Bi2CuO6Ta (space group P2_1/c, no. 14) / HSE06 / calculated bandgap energy: 2.7 eV
Tl2CdZnF6 (space group P4/mmm), at 8 GPa / B3PW91 (remark: doubtful: the step to a band edge, which was taken from another method's bands, may not hold here) / calculated bandgap energy: 5.2 eV
Fe2MnPd2Pt (space group P4mm, no. 99) / PBEsol / calculated bandgap energy: 0.0 eV
Ag5Cl12Mn2 (space group C2/m, no. 12) / HSE06 / calculated bandgap energy: 0.0 eV
CaMg15S8Te8 (space group C2, no. 5) / HSEsol / calculated bandgap energy: 3.3 eV
Cd2Na3O6Tc (space group C2/m, no. 12) / HSE06 / calculated bandgap energy: 1.6 eV
Co4Si (space group I4/m, no. 87), opposite spins on successive (001) layers / HSE06 / calculated bandgap energy: 0.0 eV
AuCl3 (space group P21/c), at 2 GPa / B1WC / calculated bandgap energy: 2.2 eV
Al5Ni2 (space group C2/c, no. 15) / HSE06 / calculated bandgap energy: 0.0 eV
CdGa2Se2Te2 (space group C2, no. 5) / LDA / calculated bandgap energy: 1.0 eV
Ga3Hf3Ni2Rh (space group P-62m, no. 189) / r²SCAN / calculated bandgap energy: 0.0 eV
Br6Cs2GeMn (space group Fm-3m, no. 225) / r²SCAN+U+rVV10 / calculated bandgap energy: 2.3 eV
AgPt4 (space group C2/m, no. 12), (001)-oriented surface, 12.0-Å-thick slab / r²SCAN / calculated bandgap energy: 0.0 eV
F4Hf (space group P2_1/c, no. 14) / HSE06 / calculated bandgap energy: 8.7 eV
NdPdZn (space group P-62m, no. 189) / r²SCAN (remark: 4f levels left out) / calculated bandgap energy: 0.0 eV
ScZrRuCo (space group P4mm), +1.2% biaxial strain in the (100) plane / HSE06 / calculated bandgap energy: 0.0 eV